Calculated properties

Compound & Symmetry & System & Theory & Remark & Result \\
\hline
BN(0001) [P6$_{3}$/mmc] with a MoTe$_{2}$(0001) [P6$_{3}$/mmc] overlayer & - & - & r²SCAN+rVV10 & - & separation work 0.35 J m⁻²; shortest interatomic distance across the interface 3.63 angstrom; dipole-induced potential shift at the interface 0.26 eV \\
Mo3Co3C & Fd-3m & - & DFT-r2SCAN & - & heat of formation 0.00 eV per atom \\
SrB$_{2}$C$_{2}$ & I4/mcm & p-type conduction & r²SCAN+SOC & The undoped crystal's own electrons and holes change the coefficient by 10 μV/K or more up to 10¹⁸ per cm³ at 600 K and up to 10¹⁹ at 900 K, and the second set's often at heavier doping and lower temperature too. Those values hang on the gap, and on giving electrons and holes the same relaxation time. r2SCAN usually makes a gap too narrow. HSE06 gives these bands a gap of 0.85 eV & (PF/τ)_max (300 K) 27 ×10¹⁰ W/(m K² s); (PF/τ)_max (600 K) 88 ×10¹⁰ W/(m K² s); (PF/τ)_max (900 K) 140 ×10¹⁰ W/(m K² s) \\
Pbam Bi2Al4O9(001) on I4/mmm SrO2(001) & - & - & r²SCAN+rVV10 with HSE06 band edges & - & valence band offset E$_{v}$(Bi$_{2}$Al$_{4}$O$_{9}$) − E$_{v}$(SrO$_{2}$) -0.19 eV; conduction band offset E$_{c}$(Bi$_{2}$Al$_{4}$O$_{9}$) − E$_{c}$(SrO$_{2}$) -1.03 eV \\
indium gallium selenide InGaSe$_{3}$ & Cm & wavelength: 850, thickness: 800, diameter: 10, bias: 2.8, gap: HSE06, bands: hse06 & HSE06, with r²SCAN's spin-orbit correction & - & theoretical absorber energy bandgap (E$_{g}$) in the photodiode 1.30 eV \\
MgMn2AlGe2 & P4mm & - & DFT-r2SCAN & metallic, and in good metals electrons carry most of the heat & Pugh ratio (K/G) 1.73; longitudinal sound velocity 5.01 km s⁻¹; transverse speed of sound 2.86 km s⁻¹; average elastic wave velocity v$_{m}$ 3.18 km s⁻¹; Debye temp. 371 K; minimal lattice thermal conductivity (k$_{min}$) 0.92 W m⁻¹ K⁻¹ \\
K2Li2NpSe4 & C2/m & - & r²SCAN+rVV10 & - & theoretical bandgap 1.23 eV \\
HfZr$_{2}$Pd$_{2}$Cu$_{2}$As$_{4}$ & Pm & - & DFT-r2SCAN & - & ρ × λ (worst axis) 37.0 ×10⁻¹⁶ Ω m² \\
SrLa2HfO6 & R3 & at 600 K & DFT-r2SCAN & - & median MFP of heat-carrying phonons 28 nm; median speed of heat-carrying phonons 2.6 km s⁻¹; median heat-carrier lifetime 8.5 ps \\
thallium fluoride Tl$_{2}$F$_{5}$ & C2/c & - & DFT-r2SCAN & - & density of states at the Fermi level with spin-orbit coupling 0.17 per eV per atom \\
tantalum germanide Ta$_{5}$Ge$_{3}$ & I4/mcm & - & DFT-r2SCAN & - & average imaginary part of the interband relative permittivity (800–2500 nm) 38 \\
InGeTe3 & R-3 & F on Te's site & r²SCAN+rVV10 with HSE06 band edges & - & (+1/−1) thermodynamic transition level above the valence band edge 0.68 eV; (+1/−1) thermodynamic transition level below the conduction band edge 0.47 eV \\